DFT results

1. beta-molybdenum disilicide (P6222), B substitutional on Si (B(Si)): r2SCAN with HSE06 band edges transition level above valence band (0/-1) 0.00 eV, transition level below conduction band (0/-1) 0.54 eV
2. β-silicon nitride, Al substitutional on Si neighboring a C substitutional on N (Al(Si)–C(N)): PBE0 transition level above valence band (+1/0) 0.60 eV, transition level above valence band (0/-1) 2.32 eV, transition level above valence band (-1/-2) 3.37 eV
3. BS2 (boron disulfide) (P21/c), N substitutional on S (N(S)), site multiplicity 4, Wyckoff letter e, coordinates 0.24 0.03 0.27: HSE transition level above valence band (0/-1) 1.11 eV, transition level below conduction band (0/-1) 2.16 eV
4. α-calcium pentafluoroaluminate, vacant F site (Vac(F)), Wyckoff site 8f, x = 0.22, y = 0.02, z = 0.61: r2SCAN with HSE06 band edges transition level above valence band (+1/0) 7.13 eV, transition level below conduction band (+1/0) 2.50 eV, transition level above valence band (0/-1) 8.16 eV, transition level below conduction band (0/-1) 1.48 eV